cubic HgTe [F-43m] by r²SCAN+rVV10 → Hg 5d orbital occupancy per atom 10, E_F-referenced center of mass of the occupied Hg 5d partial DOS -7.08 eV, Te 5s orbital occupancy per atom 1.9, E_F-referenced center of mass of the occupied Te 5s partial DOS -11.36 eV, Te 5p orbital occupancy per atom 4.8, E_F-referenced center of mass of the occupied Te 5p partial DOS -2.49 eV
Pd2CuZn5 [I4/mmm] by r2SCAN → Pd 4d orbital occupancy per atom 9.6, E_F-referenced center of mass of the occupied Pd 4d partial DOS -3.34 eV, Cu 3d orbital occupancy per atom 9.8, E_F-referenced center of mass of the occupied Cu 3d partial DOS -3.34 eV, Zn 3d orbital occupancy per atom 10, E_F-referenced center of mass of the occupied Zn 3d partial DOS -7.72 eV
hexagonal Y3Pd2PtSn3 [P-62m] by r2SCAN → Y 4d orbital occupancy per atom 2.0, E_F-referenced center of mass of the occupied Y 4d partial DOS -2.49 eV, Pd 4d orbital occupancy per atom 9.3, E_F-referenced center of mass of the occupied Pd 4d partial DOS -3.47 eV, Pt 5d orbital occupancy per atom 8.9, E_F-referenced center of mass of the occupied Pt 5d partial DOS -3.97 eV
rhombohedral KLaIn2Br6 [R3] by r²SCAN+rVV10 → K 3p orbital occupancy per atom 6.0, VBM-referenced center of mass of the occupied K 3p partial DOS -12.78 eV, La 5d orbital occupancy per atom 1.6, La 4f orbital occupancy per atom 0.2, VBM-referenced center of mass of the occupied La 4f partial DOS -1.71 eV, In 5s orbital occupancy per atom 1.9
monoclinic CeVO4F [C2/m] by r2SCAN → O 2p orbital occupancy per atom 4.7, VBM-referenced center of mass of the occupied O 2p partial DOS -2.00 eV, F 2p orbital occupancy per atom 5.4, VBM-referenced center of mass of the occupied F 2p partial DOS -2.73 eV
orthorhombic LiCuPaTe3 [Cmcm] by r²SCAN+rVV10 → Cu 3d orbital occupancy per atom 9.8, VBM-referenced center of mass of the occupied Cu 3d partial DOS -3.27 eV, Pa 6d orbital occupancy per atom 2.9, Pa 5f orbital occupancy per atom 1.8, VBM-referenced center of mass of the occupied Pa 5f partial DOS -1.37 eV, Te 5s orbital occupancy per atom 1.7
monoclinic C5H6N3NaO7 [P21/m] by r²SCAN+rVV10 → C 2p orbital occupancy per atom 2.4, VBM-referenced center of mass of the occupied C 2p partial DOS -4.96 eV, O 2p orbital occupancy per atom 4.6, VBM-referenced center of mass of the occupied O 2p partial DOS -3.25 eV, N 2p orbital occupancy per atom 2.4, VBM-referenced center of mass of the occupied N 2p partial DOS -5.67 eV
NiRu3Ga4 [Pmmm] by r2SCAN → Ni 3d orbital occupancy per atom 8.9, E_F-referenced center of mass of the occupied Ni 3d partial DOS -1.75 eV, Ru 4d orbital occupancy per atom 7.5, E_F-referenced center of mass of the occupied Ru 4d partial DOS -2.17 eV, Ga 4s orbital occupancy per atom 1.0, E_F-referenced center of mass of the occupied Ga 4s partial DOS -7.56 eV